First-principles data

We ran PBEsol on cubic calcium difluoride and found that its computed electronic band gap is 7.20 eV. Experiment gives it a band gap of 11.8 eV.
We ran PBEsol on tetragonal Ga2AlPAs2 (I-4m2) and found that its computed electronic band gap is 1.27 eV.
When rhombohedral zinc selenite (R-3) is calculated with DD-r2SCANH with spin-orbit coupling, the computed electronic band gap is 6.12 eV.
We ran HSE06 on orthorhombic osmium diantimonide (Pnnm) and found that its computed electronic band gap is 0.82 eV. Experiment gives it a band gap of 0.2 eV.
When anti-Ruddlesden-Popper Ca4Sb2O is calculated with HSE06, the computed electronic band gap is 1.57 eV.
When orthorhombic LiMgF3 (Cmcm) is calculated with HSE06@PBE, the computed electronic band gap is 9.28 eV.
When tetragonal ordered K0.4Na2.6Bi (I4/mmm) is calculated with r2SCAN+rVV10, the computed electronic band gap is 0.33 eV.
When CsCu3Se2 (P-3m1) is calculated with DD-r2SCANH with spin-orbit coupling, the computed electronic band gap is 2.98 eV.
We ran LDA on orthorhombic Ag3Au3In2 (Pmm2) and found that its computed electronic band gap is 0.00 eV.
We ran HSE06 on chalcopyrite magnesium germanium diarsenide and found that its computed electronic band gap is 1.57 eV.
When CuCd2I5 (Cmcm) is calculated with HSE06, the computed electronic band gap is 2.32 eV.
When trigonal SrZnBiH (P3m1) is calculated with HSE06, the computed electronic band gap is 1.11 eV.
When SiGe (R-3m) is calculated with GW (G0W0 from PBEsol), the computed electronic band gap is 0.93 eV. Experimentally, Si0.5Ge0.5 (alloy, amorphous) has an optical gap of 1.45 eV (film, hydrogenated a-Si,Ge:H, about 50 at.% Ge, glow discharge, Tauc plot).
When orthorhombic Lu2AgNbO6 (Pnnm) is calculated with HSE06, the computed electronic band gap is 3.76 eV.
When hexagonal MnMoN2 (P6_3/mmc) is calculated with r2SCAN, the computed electronic band gap is 0.88 eV.
We ran optB88-vdW on a thin (001)-oriented layer of strontium sulphide (roughly 9 Å in thickness, outermost Sr sites occupied by Ca) and found that its computed electronic band gap is 2.60 eV.